compound  symmetry  system  functional  remark  result
LiGaGeSi4As2  P3m1  -  r²SCAN+rVV10  -  shear modulus G 18 GPa; elastic modulus (E) 48 GPa
Cu₂InGaS₄  I4̄  Sn_In defect  r²SCAN with HSE06 band edges  -  (+1/0) CTL above the VBM 1.25 eV; (+1/0) CTL below the CBM 0.42 eV; (0/-1) CTL above the VBM 1.56 eV; (0/-1) CTL below the CBM 0.11 eV
ScZr₃C  Pm3̄m  -  LDA  -  electronic DOS in a window of about ±0.2 eV centered on the Fermi energy 0.984 states/eV per atom
Ti3AuAl2  Cmmm  (010) surface, 17.6 Å film  MS-PBEl  doubtful: it includes the strain energy of another functional's geometry  surface energy σ 1.85 J/m²